First-principles data

r2SCAN+rVV10 run on BiIn9Ba3Te2 (I4/mmm) finished: unit cell volume (60 atoms) = 1951 Å³
DFT-PBEsol run on MoFr2OBr5 (I4mm) finished: cell volume (Z = 2) = 614.1 Å³
HSE06+D3 run on ZnLiI3 (Cmc21) finished: unit-cell volume (Z = 4) = 616.4 Å³, volume per atom = 30.82 Å³
DFT-PBEsol run on Be2HgMgTe4 (R3m) finished: volume of the unit cell (hexagonal axes) = 662.7 Å³, number of formula units Z = 3
DFT-r2SCAN run on NbVMo3 (Cmcm) finished: unit cell volume = 310.4 Å³, number of formula units Z = 4, volume per atom = 15.52 Å³
DFT-r2SCAN run on CaAuSb (P63mc) finished: volume of the unit cell (6 atoms) = 151.6 Å³
DFT-HSE06 run on Ba3In2O6 (R-3c) finished: cell volume (hexagonal axes) = 1096 Å³, number of atoms in the cell = 66, volume per atom = 16.61 Å³
PET-OMat-S (machine-learned potential) run on Co3Pt2Mn2 (I4/mmm) finished: cell volume = 171.1 Å³, number of formula units Z = 2, volume per atom = 12.22 Å³
DFT-HSE06 run on Au3Cu4In2 (C2/m) finished: conventional cell volume = 287.0 Å³, number of formula units Z = 2
PET-MAD-S 1.6+D3(BJ) (machine-learned potential) run on wurtzite indium(III) phosphide finished: cell volume = 101.4 Å³, number of formula units Z = 2
r2SCAN+rVV10 run on Cd2SeS (I-42d) finished: unit-cell volume = 426.4 Å³, number of formula units Z = 4
DFT-PBE run on Cd5PbSe2S3Te (Cm) finished: cell volume V (Z = 2) = 736.0 Å³
SCAN run on cubic perovskite strontium stannate finished: unit-cell volume (Z = 1) = 66.88 Å³
PET-OMAD-S (machine-learned potential) run on KNaZn2F6 (Fm-3m) finished: unit cell volume = 521.3 Å³, number of formula units Z = 4
B3LYP run on pyrite-type nickel diselenide finished: unit cell volume (Z = 4) = 239.9 Å³
DFT-PBE run on GaIrW (F-43m) finished: conventional cell volume (12 atoms) = 210.0 Å³